Computed values

[r2SCAN+rVV10] Cs2U2ZrSe6 (cesium uranium zirconium selenide) [#12]: states at the Fermi level per eV per atom of its element (U 6d) = 0.050, states at the Fermi level per eV per atom of its element (U 5f) = 0.36, states at the Fermi level per eV per atom of its element (Zr 4d) = 0.098, states at the Fermi level per eV per atom of its element (Se 4p) = 0.024
[PET-MAD-S 1.6 (machine-learned potential)] Sn2Pb2SSeTe2 [#166], SL with (m, n) = (4, 4): elastic constant C44 = 36.73 GPa, Poisson's ratio (Hill average) = 0.276, longitudinal speed of sound in a polycrystal = 3.274 km/s, transverse speed of sound in a polycrystal = 1.821 km/s, elastic Debye temperature = 193.5 K
[r2SCAN + SOC] Sc-Co-Zn compound Sc12Co6Zn [#204]: orbital moments (spins along a, Sc) = -0.003 μB, orbital moments (spins along a, Co) = 0.032 μB
[r2SCAN+rVV10] cubic Pt(111)/monoclinic MnPS3(001) junction: shortest distance across = 2.25 Å, interface dipole = 0.922 eV
[r2SCAN+rVV10] Pt3Bi4Te2 (platinum bismuth telluride) [#157] (remark: metallic, and in good metals electrons carry most of the heat): bulk over shear modulus = 2.61, longitudinal sound speed = 2.60 km/s, transverse sound speed = 1.31 km/s, mean sound speed = 1.47 km/s, Debye temperature = 147 K, minimum lattice thermal conductivity = 0.33 W/(m K)
[HSE] Mg-Sc-Pd compound Mg2ScPd3 [#123]: density of states within about 0.2 eV of the Fermi level = 0.269 states/eV per atom
[r2SCAN+rVV10] HgZn2S3 (mercury zinc sulfide) [#43]: volume = 21 Å³/atom
[r²SCAN] Co3MnN4 [I-42m]: field gradient Vzz (Mn) = 0.23 ×10²¹ V/m², field gradient's asymmetry (Mn) = 0.00, quadrupole coupling size (Mn) = 1.87 MHz, highest NQR line (Mn) = 0.560 MHz, field gradient Vzz (N) = -0.54 ×10²¹ V/m², field gradient's asymmetry (N) = 0.26
[r2SCAN+rVV10] VS2 (vanadium sulfide) [#187]: nearest neighbours (V–S) = 2.36 Å
[r²SCAN] TiNiRhAu [Pmmm]: field gradient Vzz (Ti) = 0.73 ×10²¹ V/m², field gradient's asymmetry (Ti) = 0.18, quadrupole coupling size (Ti) = 4.36 MHz, highest NQR line (Ti) = 0.931 MHz, field gradient Vzz (Ni) = -3.07 ×10²¹ V/m², field gradient's asymmetry (Ni) = 0.57
[r2SCAN+rVV10] I41md NbP(001) on Im-3m Fe(110): work of separation = 4.38 J/m²
[r²SCAN] Ti-Pd-Au compound TiPd2Au [#123]: plasma frequency = 4.12 eV, rms Fermi velocity = 4.46 ×10⁵ m/s, resistivity times mean free path = 14.1 ×10⁻¹⁶ Ω m², lowest plasma frequency = 4.04 eV, highest plasma frequency = 4.16 eV, resistivity times mean free path along best axis = 13.1 ×10⁻¹⁶ Ω m²
[r2SCAN + SOC] Cs2CaZn2O4 (cesium calcium zinc oxide) [#12]: valence spin splitting = 0.00 meV, valence spin splitting coefficient α = 0.00 eV Å, conduction spin splitting = 0.00 meV, conduction spin splitting coefficient α = 0.00 eV Å
[SevenNet-0 (machine-learned potential)] CoFeO3 (cobalt iron oxide) [#161]: lowest optical phonon at the zone centre (negative if imaginary) = 122.1 cm⁻¹
[r²SCAN] La5Rh4 [Pnma], (010) surface, ending in Rh over La: surface energy = 0.9 J/m2
[r²SCAN] La-Ni-Pt compound La3NiPt3 [#44]: electrons per atom (filled shells, La 5d) = 2.1, band centre from the Fermi level (filled shells, La 5d) = -2.74 eV, electrons per atom (filled shells, La 4f) = 0.2, band centre from the Fermi level (filled shells, La 4f) = -2.37 eV, electrons per atom (filled shells, Ni 3d) = 8.9, band centre from the Fermi level (filled shells, Ni 3d) = -1.65 eV